compound  space group  method  result
cubic BaSrAgGe  F-43m, #216  r2SCAN meta-GGA  average volume of barium atoms by Bader partitioning 28.0 Å^3; average volume of strontium atoms by Bader partitioning 21.3 Å^3; average volume of silver atoms by Bader partitioning 33.8 Å^3; average volume of germanium atoms by Bader partitioning 40.8 Å^3
Sc3SbSe2  C2/c  r2SCAN meta-GGA  occupation n_4p per Se atom 4.8; occupied Se 4p band centre relative to EF -5.14 eV